Computed values

BaMgCu2P2 [P-3m1] was studied in AM05, where its electronic density of states near the Fermi level (within about 0.2 eV) equals 0.119 states/eV per atom. Within HISS, Y2PtAu [P4/mmm] (remark: doubtful) is found to have an electronic density of states near the Fermi level (within about 0.2 eV) of 0.435 states/eV per atom and an average band velocity magnitude at E_F of 8.513 10⁵ m/s. Within DFT-r2SCAN, MgSc2O [R-3m] is found to have an electronic density of states near the Fermi level (within about 0.2 eV) of 0.599 states/eV per atom, an average band velocity magnitude at E_F of 2.925 10⁵ m/s, a direction-averaged Drude plasma frequency of 3.070 eV, a free-carrier plasma energy in the ab plane of 3.266 eV, an unscreened plasma frequency along c of 2.634 eV and a (ρλ)_avg over directions of 17.66 10⁻¹⁶ Ω m². Within DFT-PBEsol, the (110) PdZn5 surface [Amm2] (4.6 Å thick layer) (remark: doubtful) is found to have an electronic density of states near the Fermi level (within about 0.2 eV) of 0.367 states/eV per atom. Ta2NbAsP2 [Amm2] (ε_[001] = -1%, uniaxial) was studied in DFT-r2SCAN, where its electronic density of states near the Fermi level (within about 0.2 eV) equals 0.158 states/eV per atom, its strain energy equals 1.177 meV atom⁻¹ and its uniaxial tensile stress (negative in compression) equals -2.235 GPa. Within optB88-vdW, TiIr4Al5 [P4/mmm] is found to have an electronic density of states near the Fermi level (within about 0.2 eV) of 0.289 states/eV per atom. Within WC, ScInTe2 [R-3m] is found to have an electronic density of states near the Fermi level (within about 0.2 eV) of 0.235 states/eV per atom and an average band velocity magnitude at E_F of 2.628 10⁵ m/s. Within OFR2, Zr4Cr2IrRh [P4/mmm] is found to have an electronic density of states near the Fermi level (within about 0.2 eV) of 0.682 states/eV per atom, a spin polarisation of the electronic states near the Fermi level of -52.37 % and a maximum spin magnetic moment on a single atom of 1.334 Bohr magnetons. A (110) slab of CrIr4 (approx. thickness: 8 Å, orientation: {210} (parent cubic basis), substitution: Au for outermost Ir) was studied in DFT-PBEsol, where its electronic density of states near the Fermi level (within about 0.2 eV) equals 1.094 states/eV per atom, its spin polarisation of the electronic states near the Fermi level equals 15.57 % and its maximum spin magnetic moment on a single atom equals 1.791 Bohr magnetons. Within rMS-RPBEl, MgSnZnSe3 [P3m1] is found to have an electronic density of states near the Fermi level (within about 0.2 eV) of 0.034 states/eV per atom. VCu [P4/mmm] (at the lattice parameters of VPt) was studied in WC, where its electronic density of states near the Fermi level (within about 0.2 eV) equals 1.380 states/eV per atom and its average band velocity magnitude at E_F equals 3.086 10⁵ m/s. Within DFT-HSE06, the (001) Ta5W6Mo surface [Immm] (6.8 Å thick layer) is found to have an electronic density of states near the Fermi level (within about 0.2 eV) of 0.756 states/eV per atom.